First-principles data

formula	symmetry	system	method	remark	calculated E_gap [eV]
Lu7GaTa8O32	No. 5	-	r2SCANh	-	5.56
MgAgZn2Te4	Ama2	-	HSEsol	-	0.00
PdSc7Br12	No. 148	-	r2SCAN+rVV10	-	0.26
NaFe3Zr2O9	No. 165	-	hybrid DFT (HSE06)	-	3.05
Y2GeBr2	No. 166	-	HSE06+D3(BJ)	-	0.53
Pd3AuSb	C2/c	-	DFT (r2SCAN)	-	0.00
TiNBr	No. 166	biaxial ε∥ = +1.5%, (0001) plane	HSE06+D3(BJ)	-	1.51
LiLa2AuO2S2	P-4m2	-	hybrid DFT (HSE06)	-	2.44
Ti2InAl	P4/mmm	-	hybrid DFT (HSE06)	-	0.00
Ba2LaRuO6	No. 148	biaxial ε∥ = +1.5%, (0001) plane	HLE17	not the ground state	1.28
HgBiP	No. 156	using the HgSbP cell parameters	hybrid DFT (HSE06)	-	0.00
Rb2KAg3Sb2	No. 166	biaxial ε∥ = +2%, (10-10) plane	HLE16	-	2.18